Cu7Ge in Fm-3m by PET-OMAD-S (machine-learned potential) → frequency of the lowest Γ-point optical mode (negative values denote imaginary frequencies) 102.3 1/cm
B2 AuMg in Pm-3m, +2.25% biaxial strain parallel to (001) by AM05+SOC → frequency of the lowest Γ-point optical mode (negative values denote imaginary frequencies) 201.3 1/cm
Hf4TiV in Amm2 by PET-OMat-S (machine-learned potential) → frequency of the lowest Γ-point optical mode (negative values denote imaginary frequencies) -40.64 1/cm
InAl3AsSb3 in R3m, same cell size and shape as InAl3PSb3 by HSE06 → frequency of the lowest Γ-point optical mode (negative values denote imaginary frequencies) 55.48 1/cm
Ga4AsBi3 in P-43m by HISS → frequency of the lowest Γ-point optical mode (negative values denote imaginary frequencies) 46.64 1/cm
ThTeF2 in Pmmn, [001] axis strained by -2.4%, remaining dimensions unchanged by r2SCAN → frequency of the lowest Γ-point optical mode (negative values denote imaginary frequencies) 67.97 1/cm
YScAl2N4 in P4/mmm by HSE06 → frequency of the lowest Γ-point optical mode (negative values denote imaginary frequencies) -229.1 1/cm
Ga2AlBP4 in R3m, -0.75% biaxial strain parallel to (11-20) by r2SCAN → frequency of the lowest Γ-point optical mode (negative values denote imaginary frequencies) 72.62 1/cm